Simulation summary

Ba2Pt3SbO12 (space group R-3m) by r2SCAN meta-GGA → plasma frequency 1.72 eV, root-mean-square Fermi velocity 2.30 ×10⁵ m/s, figure of merit ρ_0λ 43.4 ×10⁻¹⁶ Ω m², lowest Drude plasma frequency 1.07 eV, Drude plasma energy (maximum over directions) 1.97 eV, resistivity × MFP along the best axis 36.0 ×10⁻¹⁶ Ω m²
Y3ScNi8 (space group R3m) by r2SCAN meta-GGA → plasma frequency 2.77 eV, root-mean-square Fermi velocity 3.15 ×10⁵ m/s, figure of merit ρ_0λ 21.9 ×10⁻¹⁶ Ω m², lowest Drude plasma frequency 2.75 eV, Drude plasma energy (maximum over directions) 2.78 eV, resistivity × MFP along the best axis 21.7 ×10⁻¹⁶ Ω m²
Zr2AgC (space group R-3m) by r2SCAN meta-GGA → plasma frequency 3.31 eV, root-mean-square Fermi velocity 3.48 ×10⁵ m/s, figure of merit ρ_0λ 17.3 ×10⁻¹⁶ Ω m², lowest Drude plasma frequency 2.24 eV, Drude plasma energy (maximum over directions) 3.73 eV, resistivity × MFP along the best axis 14.3 ×10⁻¹⁶ Ω m²
RhPd8Ag2 (space group C2/m) by r2SCAN meta-GGA → plasma frequency 4.70 eV, root-mean-square Fermi velocity 3.67 ×10⁵ m/s, figure of merit ρ_0λ 11.9 ×10⁻¹⁶ Ω m², lowest Drude plasma frequency 4.54 eV, Drude plasma energy (maximum over directions) 4.85 eV, resistivity × MFP along the best axis 10.8 ×10⁻¹⁶ Ω m²
Th2RhB10 (space group Pbam) by r2SCAN meta-GGA → plasma frequency 3.45 eV, root-mean-square Fermi velocity 5.34 ×10⁵ m/s, figure of merit ρ_0λ 23.0 ×10⁻¹⁶ Ω m², lowest Drude plasma frequency 2.73 eV, Drude plasma energy (maximum over directions) 4.16 eV, resistivity × MFP along the best axis 16.3 ×10⁻¹⁶ Ω m²
ZrTiCSe (space group P-6m2) by r2SCAN meta-GGA → plasma frequency 2.59 eV, root-mean-square Fermi velocity 4.05 ×10⁵ m/s, figure of merit ρ_0λ 35.0 ×10⁻¹⁶ Ω m², lowest Drude plasma frequency 2.06 eV, Drude plasma energy (maximum over directions) 2.81 eV, resistivity × MFP along the best axis 29.0 ×10⁻¹⁶ Ω m²
Ti2Mn2Ir2ZnAl (space group P-4m2) by r2SCAN meta-GGA → plasma frequency 1.68 eV, root-mean-square Fermi velocity 1.55 ×10⁵ m/s, figure of merit ρ_0λ 30.7 ×10⁻¹⁶ Ω m², lowest Drude plasma frequency 1.17 eV, Drude plasma energy (maximum over directions) 1.88 eV, resistivity × MFP along the best axis 26.0 ×10⁻¹⁶ Ω m²
CaLaRu2Ge2 (space group P4mm) by r2SCAN meta-GGA → plasma frequency 2.65 eV, root-mean-square Fermi velocity 2.96 ×10⁵ m/s, figure of merit ρ_0λ 22.6 ×10⁻¹⁶ Ω m², lowest Drude plasma frequency 2.61 eV, Drude plasma energy (maximum over directions) 2.66 eV, resistivity × MFP along the best axis 22.0 ×10⁻¹⁶ Ω m²
La2Ni4Ge3As (space group P4mm) by r2SCAN meta-GGA → plasma frequency 4.21 eV, root-mean-square Fermi velocity 4.32 ×10⁵ m/s, figure of merit ρ_0λ 13.2 ×10⁻¹⁶ Ω m², lowest Drude plasma frequency 3.77 eV, Drude plasma energy (maximum over directions) 4.97 eV, resistivity × MFP along the best axis 11.4 ×10⁻¹⁶ Ω m²
Mn3Ni9Ga4 (space group P4/mmm) by r2SCAN meta-GGA → plasma frequency 5.65 eV, root-mean-square Fermi velocity 6.07 ×10⁵ m/s, figure of merit ρ_0λ 11.2 ×10⁻¹⁶ Ω m², lowest Drude plasma frequency 5.40 eV, Drude plasma energy (maximum over directions) 6.13 eV, resistivity × MFP along the best axis 9.03 ×10⁻¹⁶ Ω m²
HfCoAl3 (space group Pnma) by r2SCAN meta-GGA → plasma frequency 3.16 eV, root-mean-square Fermi velocity 3.28 ×10⁵ m/s, figure of merit ρ_0λ 16.9 ×10⁻¹⁶ Ω m², lowest Drude plasma frequency 2.17 eV, Drude plasma energy (maximum over directions) 4.46 eV, resistivity × MFP along the best axis 8.72 ×10⁻¹⁶ Ω m²
MgCoGa (space group Imma) by r2SCAN meta-GGA → plasma frequency 4.68 eV, root-mean-square Fermi velocity 5.73 ×10⁵ m/s, figure of merit ρ_0λ 16.1 ×10⁻¹⁶ Ω m², lowest Drude plasma frequency 4.24 eV, Drude plasma energy (maximum over directions) 4.97 eV, resistivity × MFP along the best axis 14.7 ×10⁻¹⁶ Ω m²
Mg5Rh2 (space group P63/mmc) by r2SCAN meta-GGA → plasma frequency 3.80 eV, root-mean-square Fermi velocity 5.47 ×10⁵ m/s, figure of merit ρ_0λ 20.7 ×10⁻¹⁶ Ω m², lowest Drude plasma frequency 3.09 eV, Drude plasma energy (maximum over directions) 4.93 eV, resistivity × MFP along the best axis 13.7 ×10⁻¹⁶ Ω m²
SrCuAu4Sn2 (space group R-3m) by r2SCAN meta-GGA → plasma frequency 4.93 eV, root-mean-square Fermi velocity 8.81 ×10⁵ m/s, figure of merit ρ_0λ 18.7 ×10⁻¹⁶ Ω m², lowest Drude plasma frequency 1.74 eV, Drude plasma energy (maximum over directions) 5.91 eV, resistivity × MFP along the best axis 13.2 ×10⁻¹⁶ Ω m²
FeNiPt2 (space group P4/mmm) by r2SCAN meta-GGA → plasma frequency 6.67 eV, root-mean-square Fermi velocity 4.85 ×10⁵ m/s, figure of merit ρ_0λ 6.89 ×10⁻¹⁶ Ω m², lowest Drude plasma frequency 5.65 eV, Drude plasma energy (maximum over directions) 7.13 eV, resistivity × MFP along the best axis 5.68 ×10⁻¹⁶ Ω m²
CaYGa2 (space group Fm-3m) by r2SCAN meta-GGA → plasma frequency 5.30 eV, root-mean-square Fermi velocity 7.39 ×10⁵ m/s, figure of merit ρ_0λ 13.9 ×10⁻¹⁶ Ω m²
Cs3Cu8Se6 (space group C2/m) by r2SCAN meta-GGA → plasma frequency 1.42 eV, root-mean-square Fermi velocity 2.29 ×10⁵ m/s, figure of merit ρ_0λ 59.3 ×10⁻¹⁶ Ω m², lowest Drude plasma frequency 0.39 eV, Drude plasma energy (maximum over directions) 2.04 eV, resistivity × MFP along the best axis 30.8 ×10⁻¹⁶ Ω m²
SrIn4Sn4 (space group P4_2/nmc) by r2SCAN meta-GGA → plasma frequency 2.37 eV, root-mean-square Fermi velocity 5.94 ×10⁵ m/s, figure of merit ρ_0λ 57.6 ×10⁻¹⁶ Ω m², lowest Drude plasma frequency 2.05 eV, Drude plasma energy (maximum over directions) 2.90 eV, resistivity × MFP along the best axis 43.2 ×10⁻¹⁶ Ω m²
ScPd2Pt5 (space group I4/mmm) by r2SCAN meta-GGA → plasma frequency 4.29 eV, root-mean-square Fermi velocity 3.18 ×10⁵ m/s, figure of merit ρ_0λ 10.5 ×10⁻¹⁶ Ω m², lowest Drude plasma frequency 3.04 eV, Drude plasma energy (maximum over directions) 4.80 eV, resistivity × MFP along the best axis 8.57 ×10⁻¹⁶ Ω m²
YMg5Rh6 (space group Cmmm) by r2SCAN meta-GGA → plasma frequency 5.37 eV, root-mean-square Fermi velocity 6.28 ×10⁵ m/s, figure of merit ρ_0λ 11.0 ×10⁻¹⁶ Ω m², lowest Drude plasma frequency 5.18 eV, Drude plasma energy (maximum over directions) 5.60 eV, resistivity × MFP along the best axis 10.4 ×10⁻¹⁶ Ω m²
LiMnBr4 (space group P2/m) by r²SCAN+U+rVV10 → plasma frequency 0.89 eV, root-mean-square Fermi velocity 2.11 ×10⁵ m/s, figure of merit ρ_0λ 146 ×10⁻¹⁶ Ω m², lowest Drude plasma frequency 0.66 eV, Drude plasma energy (maximum over directions) 1.08 eV, resistivity × MFP along the best axis 86.5 ×10⁻¹⁶ Ω m²
ScCu4Al (space group F-43m) by r2SCAN meta-GGA → plasma frequency 1.83 eV, root-mean-square Fermi velocity 3.93 ×10⁵ m/s, figure of merit ρ_0λ 70.3 ×10⁻¹⁶ Ω m²
Zr4Pd2N (space group Fd-3m) by r2SCAN meta-GGA → plasma frequency 2.04 eV, root-mean-square Fermi velocity 2.09 ×10⁵ m/s, figure of merit ρ_0λ 26.2 ×10⁻¹⁶ Ω m²
Mo2Te3Se (space group Pm) by r²SCAN+rVV10 → plasma frequency 1.40 eV, root-mean-square Fermi velocity 3.06 ×10⁵ m/s, figure of merit ρ_0λ 80.9 ×10⁻¹⁶ Ω m², lowest Drude plasma frequency 0.61 eV, Drude plasma energy (maximum over directions) 1.70 eV, resistivity × MFP along the best axis 53.8 ×10⁻¹⁶ Ω m²
La2NiPt3P4 (space group P-4m2) by r2SCAN meta-GGA → plasma frequency 3.73 eV, root-mean-square Fermi velocity 5.65 ×10⁵ m/s, figure of merit ρ_0λ 20.8 ×10⁻¹⁶ Ω m², lowest Drude plasma frequency 2.57 eV, Drude plasma energy (maximum over directions) 4.20 eV, resistivity × MFP along the best axis 16.2 ×10⁻¹⁶ Ω m²
Er4Ni2InGe4 (space group C2/m) by r2SCAN meta-GGA → plasma frequency 2.54 eV, root-mean-square Fermi velocity 4.13 ×10⁵ m/s, figure of merit ρ_0λ 33.3 ×10⁻¹⁶ Ω m², lowest Drude plasma frequency 2.14 eV, Drude plasma energy (maximum over directions) 2.92 eV, resistivity × MFP along the best axis 26.2 ×10⁻¹⁶ Ω m²
Sc3RuRh2Al3 (space group P-62m) by r2SCAN meta-GGA → plasma frequency 3.35 eV, root-mean-square Fermi velocity 3.19 ×10⁵ m/s, figure of merit ρ_0λ 15.2 ×10⁻¹⁶ Ω m², lowest Drude plasma frequency 3.09 eV, Drude plasma energy (maximum over directions) 3.82 eV, resistivity × MFP along the best axis 12.8 ×10⁻¹⁶ Ω m²
Ba3Ga2Al2 (space group Immm) by r2SCAN meta-GGA → plasma frequency 2.09 eV, root-mean-square Fermi velocity 2.66 ×10⁵ m/s, figure of merit ρ_0λ 32.3 ×10⁻¹⁶ Ω m², lowest Drude plasma frequency 0.88 eV, Drude plasma energy (maximum over directions) 2.98 eV, resistivity × MFP along the best axis 15.3 ×10⁻¹⁶ Ω m²
SrPt3P (space group Cmcm) by r2SCAN meta-GGA → plasma frequency 3.51 eV, root-mean-square Fermi velocity 4.34 ×10⁵ m/s, figure of merit ρ_0λ 18.4 ×10⁻¹⁶ Ω m², lowest Drude plasma frequency 2.64 eV, Drude plasma energy (maximum over directions) 4.27 eV, resistivity × MFP along the best axis 12.5 ×10⁻¹⁶ Ω m²
Zr3Pd3Zn2 (space group P6_3/mcm) by r2SCAN meta-GGA → plasma frequency 3.24 eV, root-mean-square Fermi velocity 2.82 ×10⁵ m/s, figure of merit ρ_0λ 14.5 ×10⁻¹⁶ Ω m², lowest Drude plasma frequency 2.87 eV, Drude plasma energy (maximum over directions) 3.89 eV, resistivity × MFP along the best axis 10.2 ×10⁻¹⁶ Ω m²
Y3Ni2RhIn3 (space group P-62m) by r2SCAN meta-GGA → plasma frequency 3.65 eV, root-mean-square Fermi velocity 3.21 ×10⁵ m/s, figure of merit ρ_0λ 14.4 ×10⁻¹⁶ Ω m², lowest Drude plasma frequency 3.46 eV, Drude plasma energy (maximum over directions) 4.01 eV, resistivity × MFP along the best axis 10.9 ×10⁻¹⁶ Ω m²
Mg2Ag12Ga7 (space group P-3) by r2SCAN meta-GGA → plasma frequency 5.73 eV, root-mean-square Fermi velocity 8.47 ×10⁵ m/s, figure of merit ρ_0λ 13.7 ×10⁻¹⁶ Ω m², lowest Drude plasma frequency 5.61 eV, Drude plasma energy (maximum over directions) 5.96 eV, resistivity × MFP along the best axis 11.5 ×10⁻¹⁶ Ω m²